Computed values

Ca3GeO [Pnma], Mn on Ca's site; the study of a defect (r2SCAN, against HSE06's band edges); defect formation enthalpy at mid-gap EF under the growth conditions most favourable to the defect 1.43 eV; defect formation energy E_f (most stable site, EF at mid-gap, growth conditions favoring the defect) 1.42 eV
ZnCd4O5 [I4/m, tetragonal], F_O; the study of a defect (r2SCAN+rVV10, against HSE06's band edges); defect formation enthalpy at mid-gap EF under the growth conditions most favourable to the defect -1.44 eV